{"compound": "cadmium aluminum sulfide (CdAl₂S₄)", "space_group": "#111", "method": "N12", "unit-cell volume [Å³]": 153.5, "number of atoms in the cell": 7}
{"compound": "ordered LaLuP₀.₅Sb₀.₅Bi", "space_group": "#10", "method": "rev-vdW-DF2", "conventional cell volume [Å³]": 244.8, "number of atoms in the cell": 8}
{"compound": "NaCr2O4", "space_group": "Fd-3m", "method": "r²SCAN", "cell volume (56 atoms) [Å³]": 609.8}
{"compound": "SnSi2Ge3", "space_group": "I-4m2", "method": "GGA-PBE", "conventional cell volume [Å³]": 292.1, "number of formula units Z": 2}
{"compound": "intermetallic NiPtZn₂", "space_group": "#139", "method": "r²SCAN", "unit cell volume [Å³]": 103.8, "number of formula units Z": 2, "volume per atom [Å³]": 12.97}
{"compound": "ordered PbHf₀.₅Ti₀.₅O₃", "space_group": "#99", "method": "DFT-LDA", "unit cell volume (10 atoms) [Å³]": 129.2}
{"compound": "calcium ruthenium oxide (Ca₂RuO₄)", "space_group": "#64", "method": "MACE-MPA-0 (machine-learned potential)", "cell volume V [Å³]": 356.3, "number of atoms in the cell": 28}
{"compound": "gallium aluminum arsenide (GaAl₂As₃)", "space_group": "#119", "method": "GGA-PBE", "unit cell volume [Å³]": 283.8, "number of atoms in the cell": 12}
{"compound": "cobalt iodide (CoI₂)", "space_group": "#164", "method": "rev-vdW-DF2", "unit cell volume (Z = 1) [Å³]": 80.09, "volume per atom [Å³]": 26.70}
{"compound": "intermetallic MgCu₂", "space_group": "#191", "method": "PBE+D3(BJ)", "volume of the conventional unit cell (Z = 1) [Å³]": 41.39, "volume per atom [Å³]": 13.80}
{"compound": "MgLaBaAsO₆", "space_group": "#216", "method": "r²SCAN", "unit-cell volume [Å³]": 479.2, "number of formula units Z": 4, "volume per atom [Å³]": 11.98}
{"compound": "yttrium gallium selenide (YGaSe₃)", "space_group": "#156", "method": "DFT-LDA", "unit-cell volume [Å³]": 125.6, "number of atoms in the cell": 5, "volume per atom [Å³]": 25.13}
{"compound": "In₄GeS₄", "space_group": "#205", "method": "HSEsol", "volume of the unit cell [Å³]": 1794, "number of atoms in the cell": 72}
{"compound": "intermetallic Pt₈Li", "space_group": "#139", "method": "r²SCAN", "unit cell volume [Å³]": 266.8, "number of atoms in the cell": 18}
{"compound": "Mn4O5", "space_group": "Cmcm", "method": "MACE-MPA-0 (machine-learned potential)", "remark": "not the ground state", "volume of the conventional unit cell (36 atoms) [Å³]": 398.5, "volume per atom [Å³]": 11.07}
{"compound": "Ba3SrSb3", "space_group": "P213", "method": "r2SCAN+rVV10", "unit-cell volume (28 atoms) [Å³]": 1101}
{"compound": "wurtzite CuI", "space_group": "P63mc", "method": "DFT-LDA", "volume of the conventional unit cell [Å³]": 104.8, "number of atoms in the cell": 4}
{"compound": "gold silver antimonide (Au₂AgSb)", "space_group": "#123", "method": "optB88-vdW", "unit-cell volume [Å³]": 90.31, "number of atoms in the cell": 4}
{"compound": "wurtzite MgS", "space_group": "#186", "method": "revTPSS", "volume of the conventional unit cell [Å³]": 91.64, "number of atoms in the cell": 4}
{"compound": "AuInTe2", "space_group": "I-42d", "method": "SevenNet-0 (machine-learned potential)", "volume of the unit cell (Z = 4) [Å³]": 557.9}
{"compound": "vanadium nickel selenide (VNi₃Se₄)", "space_group": "#111", "method": "GGA-PBEsol", "unit cell volume (Z = 1) [Å³]": 145.9}
{"compound": "magnesium silver zinc selenide (MgAgZn₂Se₄)", "space_group": "#5", "method": "GGA-PBEsol", "volume of the unit cell (Z = 2) [Å³]": 383.7}
{"compound": "zirconium copper phosphide (Zr₄CuP)", "space_group": "#124", "method": "r²SCAN", "cell volume V (Z = 2) [Å³]": 226.2}
{"compound": "SnSr₂Ba₂GeS₈", "space_group": "#6", "method": "GGA-PBEsol", "unit-cell volume [Å³]": 374.3, "number of formula units Z": 1}